Simulation summary

Formula  Symmetry  Method  Result
trigonal Pt2Al3  P-3m1  PET-OMat (a learned potential that was trained on PBE), at its own relaxed structure and not DFT's  cell volume (5 atoms) 81.40 Å³
orthorhombic Ti3V3MoCo  Fmm2  DFT-PBEsol  cell volume (64 atoms) 895.7 Å³